Simulation summary

r2SCAN run on Cr2Ga3Si (Cmmm) finished: volume of the unit cell = 388.1 Å³, number of atoms in the cell = 24
r2SCAN run on rhombohedral YCaPS (R3m) finished: cell volume (hexagonal axes) = 280.1 Å³, number of atoms in the cell = 12
r²SCANh run on tetragonal WBO4 (I4_1/amd) finished: unit cell volume = 210.5 Å³, number of atoms in the cell = 24, volume per atom = 8.770 Å³
PBEsol run on rhombohedral Bi3SrO6 (R-3) finished: cell volume (hexagonal axes, Z = 6) = 990.0 Å³, volume per atom = 16.50 Å³
r2SCAN run on monoclinic Pb5SSe3Te (Cm) finished: unit cell volume (20 atoms) = 598.1 Å³
r2SCAN run on rhombohedral Pd3ZnO7 (R-3) finished: unit-cell volume (hexagonal axes, Z = 6) = 770.2 Å³
HSE06 run on tetragonal Sn2ZnCdCu4S8 (P-42m) finished: cell volume V = 333.8 Å³, number of atoms in the cell = 16, volume per atom = 20.86 Å³
optB88-vdW run on rhombohedral TiMgN2 (R-3m) finished: unit cell volume (hexagonal axes) = 120.1 Å³, number of formula units Z = 3
PBEsol run on Sr4Cu4Bi3Sb (Imm2) finished: unit cell volume = 631.8 Å³, number of atoms in the cell = 24
r²SCAN+D3 run on tetragonal Mo2N (I4_1/amd) finished: cell volume = 141.8 Å³, number of atoms in the cell = 12
r2SCAN run on tetragonal Al3GaLa (I4mm) finished: cell volume (Z = 2) = 206.8 Å³, volume per atom = 20.68 Å³
r2SCAN run on Y4ZnSe3 (I4/mmm) finished: volume of the unit cell (Z = 2) = 388.3 Å³, volume per atom = 24.27 Å³